| Formula | Symmetry | Case | Functional | Remark | Result |
|---|---|---|---|---|---|
| Bi3FeO7 | P2_1, monoclinic | - | r2SCAN+U and PBEsol+U | signs depend on the cell's orientation | piezoelectric stress constant (e14) 0.01 C/m2; piezoelectric stress constant (e16) -0.41 C/m2; piezoelectric stress constant (e21) -0.38 C/m2; piezoelectric stress constant (e22) -1.29 C/m2; piezoelectric stress constant (e23) -0.59 C/m2; piezoelectric stress constant (e25) 0.06 C/m2 |
| K2HfWO6 | Fm-3m, cubic | - | DFT (LDA) | - | V/N 12.5 Å³ per atom |
| Ni6SnSe2 | I4mm, tetragonal | - | DFT (r2SCAN) | - | density of states at the Fermi energy including spin-orbit interaction 0.51 per eV per atom |
| LaPaPt2Ge2 | P-3m1, trigonal | - | DFT (r2SCAN) | - | average Bader charge of La 1.61 e; average Bader charge of Pa 1.94 e; average Bader charge of Pt -1.36 e; average Bader charge of Ge -0.42 e |
| Nb2NiPtGe2 | Pmc2_1, orthorhombic | (1+1) SL | DFT (PBEsol) | - | enthalpy of formation -0.59 eV atom⁻¹ |
| HoAlO3 (holmium aluminate) | Pnma, orthorhombic | - | r2SCAN shifted to the HSE06 gap | - | RI (long-wavelength limit) 1.89; clamped-ion dielectric permittivity ε(∞) 3.59; refractive index at 589 nm 1.91; double refraction at long wavelengths 0.029; refractive-index anisotropy at 589 nm 0.031; reciprocal dispersive power 65 |
| Au2O3 | Fdd2 | - | DFT (r2SCAN) | - | Au 5d PDOS per atom integrated over occupied states 8.8; normalized first moment of the occupied Au 5d projected density of states about the VBM -3.76 eV; O 2p PDOS per atom integrated over occupied states 4.9; normalized first moment of the occupied O 2p projected density of states about the VBM -3.59 eV |
| Ba2Ca2Zn2AsPBi2 | Cm | - | MACE-MPA-0+D3(BJ) (machine-learned potential) | - | enthalpy of formation -0.86 eV atom⁻¹ |
| CsGeF5 | Imma, orthorhombic | - | DFT (r2SCAN) | - | mh* (∥ b) 6.2 m_0; m*h,∥c 6.3 m_0 |
| HfSiO4 (hafnium silicate) | I4_1/amd, tetragonal | F substituting for O paired with a Si-on-Hf antisite (F_O–Si_Hf) | DFT (r2SCAN) | - | charge-state transition level (2+/+) referenced to the VBM -0.15 eV; charge-state transition level (+/0) referenced to the VBM 3.72 eV; charge-state transition level (0/-) referenced to the VBM 4.44 eV |
| Gd2ICl5 | Pm, monoclinic | - | r2SCAN+rVV10 | - | V/N 26.8 Å³ per atom |
| Ba2YS3 | P-3m1, trigonal | - | r2SCAN+rVV10 | - | 400–700 nm absorption cross section per volume of a sphere in water in the small-particle limit 2.7 μm²/μm³; 700–1350 nm absorption cross section per volume of a sphere in water in the small-particle limit 33 μm²/μm³ |
| SrGeO3(10-1) (C2/c) with a CdSe(10-10) (P6_3mc) overlayer | - | - | r2SCAN+rVV10 | - | work of separation 0.513 J/m^2; minimum atom–atom distance between film and substrate 2.19 Å; dipole potential step across the interface 0.245 eV |
| hexagonal yttrium phosphate | P6_222, hexagonal | 600 K | DFT (r2SCAN) | - | κL 2.1 W/(m·K); lattice thermal conductivity without isotope scattering 2.1 W/(m·K); polycrystalline lattice thermal conductivity (100 nm grain size) 1.9 W/(m·K); phonon thermal diffusivity Dph 0.83 mm²/s; CV per unit volume 2.53 MJ/(m³ K); heat-capacity-weighted anharmonic linewidth (% of frequency) 4.4 |
| SrFe2AsP | I4mm, tetragonal | - | DFT (r2SCAN) | - | ⟨V_Bader⟩(Sr) 18.9 Å3; ⟨V_Bader⟩(Fe) 12.6 Å3; ⟨V_Bader⟩(As) 26.2 Å3; ⟨V_Bader⟩(P) 24.0 Å3 |
| ZnSiTeO6 | P-31c, trigonal | 600 K | DFT (r2SCAN) | - | phonon thermal conductivity in the a direction inside one 100 nm grain 3.7 W/(m·K); lattice thermal conductivity along the b axis within a single 100 nm grain 3.7 W/(m·K); phonon thermal conductivity in the c direction inside one 100 nm grain 2.2 W/(m·K) |